Simulation summary

* TiNb (space group #51): r2SCAN computed VBM–CBM gap 0.00 eV
* Fe3RhSi4 (space group #146): PET-OMat-S (machine-learned potential) formation energy -0.55 eV atom⁻¹
* LiRhF6 (space group #148): r2SCAN computed VBM–CBM gap 0.32 eV
* AgScSe2 (space group #19): r2SCAN shifted to the HSE06 gap computed onset energy in excess of the band gap E_g 0.50 eV, optical absorption edge at 10 μm⁻¹ (direct transitions only) 2.51 eV, α_direct at λ = 589 nm 0.73 per μm, photovoltaic efficiency limit of a 0.5 μm film from direct optical transitions 16.5 %
* cubic antiperovskite Ca3GeO (space group #221), Fe-on-Ca substitution (FeCa), in the growth regime where the defect forms most readily: r2SCAN with HSE06 band edges defect formation energy at mid-gap 2.42 eV
* NaLa4AuO8 (space group #65): r2SCAN O 2p orbital occupancy per atom 4.8, oxygen 2p band centre (filled states only, valence band top at zero) -1.64 eV
* Ba3GeO (space group #74): r2SCAN+rVV10 D_calc 5.46 g/cc
* Hf2GaC (space group #194), neutral Hf vacancy (VHf), Hf-rich conditions: r2SCAN defect formation energy 5.49 eV
* AuO(OH) (space group #2): r2SCAN Au 5d orbital occupancy per atom 8.8, gold 5d band centre (filled states only, valence band top at zero) -4.15 eV, O 2p orbital occupancy per atom 4.9, oxygen 2p band centre (filled states only, valence band top at zero) -4.10 eV, H 1s orbital occupancy per atom 0.3, hydrogen 1s band centre (filled states only, valence band top at zero) -7.63 eV
* Si6GeSn5 (space group #8), neutral Ge on the Sn site (GeSn) (site 3 of 5), 36-atom supercell: r2SCAN+SOC density of states N(E) averaged over approximately E_F ± 0.4 eV 0.084 states/eV per atom
* HfZrPd2Cu2Al2 (space group P-4m2), Ga substituting for Al (site 1 of 2), 1 in 8: PBEsol density of states N(E) averaged over approximately E_F ± 0.4 eV 0.410 states/eV per atom
* Nb3Ru4Sn (space group #166): HSE03 volume 15.7 Å3/atom
* ZnWSe4 (space group #15), at 1.5 GPa: r2SCAN+rVV10 computed VBM–CBM gap 0.00 eV
* Ba9Ge3N2 (space group P-3m1): HSE06 computed VBM–CBM gap 0.00 eV
* Zr6Fe2Cu (space group #71): r2SCAN Zr 4d partial density of states at the Fermi level per eV per Zr atom 0.79, Fe 3d partial density of states at the Fermi level per eV per Fe atom 0.50, Cu 3d partial density of states at the Fermi level per eV per Cu atom 0.14
* Zn4Se3S (space group #215), Li-on-Zn substitution (LiZn): DD-RSH-CAM (remark: further charges may be stable) charge-state transition level (-/+) referenced to the VBM 0.34 eV, charge-state transition level (-/+) under the CBM 2.87 eV
* C12H18ClIrO (space group #2): r2SCAN+rVV10 abs(C_Q) for Cl 42.2 MHz, highest nuclear quadrupole resonance frequency of chlorine 21.1 MHz
* zinc-blende BeTe(110)/monoclinic Ga2O3(100) interface: r2SCAN+rVV10 with HSE06 band edges valence-band edge of the film above that of the substrate 3.55 eV, conduction-band edge of the film above that of the substrate 1.76 eV
* AcCoTcO6 (space group #149): r2SCAN+U mean Co Bader volume 7.1 Å^3, mean Ac Bader volume 22.3 Å^3, mean Tc Bader volume 9.1 Å^3, mean O Bader volume 13.3 Å^3
* CdFe3O4 (space group #166): LDA+U maximum spin magnetic moment on a single atom 3.236 μ_B
* HfZr2S6 (space group #12), 300 K: r2SCAN+rVV10 median group velocity v_g of the heat carriers in the direction of maximum thermal conductivity 2.7 km/s, τ_median of heat carriers along the axis of largest κ 19 ps
* Li4IrAuIn2 (space group #187): LDA (remark: doubtful) density of states N(E) averaged over approximately E_F ± 0.2 eV 0.395 states/eV per atom
* zircon-type lutetium arsenate, (100) surface, O termination above LuAsO2, from the bulk band edges: r2SCAN VBM depth below vacuum 8.35 eV
* Zr9Mo4O3 (space group P63/mmc), at 300 K: r2SCAN (remark: metallic, and in good metals electrons carry most of the heat; the lattice part leaves out scattering by electrons, so may be too high) a-axis κ_ph within one 100 nm crystallite 4.9 W/mK, lattice contribution to the thermal conductivity along b within one grain of size 100 nm 4.9 W/mK, phonon thermal conductivity in the c direction inside one 100 nm grain 6.8 W/mK
* SrB2O(OH)6·2H2O (space group #2): r2SCAN+rVV10 hole mass 11° off the bc-plane normal 12 mₑ, hole effective mass m_h* at 10° from [001] 19 mₑ, hole effective mass at 7° from the normal to the ac plane 33 mₑ
* BaY4Si5O17 (space group P21/m), Mg on Y's site, site 4f at 0.35 0.66 0.02: r2SCAN with HSE06 band edges charge-state transition level (-/0) referenced to the VBM 1.30 eV, charge-state transition level (-/0) under the CBM 5.34 eV
* LaTiIr (space group #129): r2SCAN CIELAB lightness L* 73, a* value 1, CIELAB b* (+ yellow, − blue) -2, CIELAB chroma C* 3
* Cu4Au5Ge (space group #123): r2SCAN density of states at the Fermi level with spin-orbit coupling 0.31 per eV per atom
* Au5In2Sb2 (space group #2): r2SCAN principal EFG component V_zz at the In site -3.37 ×10²¹ V/m², asymmetry parameter of the electric field gradient at In 0.76, abs(C_Q) for In 62.9 MHz, highest nuclear quadrupole resonance frequency of indium 9.97 MHz
* Fe3Co (space group P4/mmm), (311) surface: r2SCAN E_surf 2.81 J/m^2
* Ti2Co (space group Fd-3m): r2SCAN volume dependence of the magnetic moment, ∂ln m/∂ln V 6.58, K 146 GPa
* Hf4Co3Ir (space group #166): r2SCAN nearest-neighbour bond length d(Hf–Co) 2.72 Å, nearest-neighbour bond length d(Hf–Ir) 2.78 Å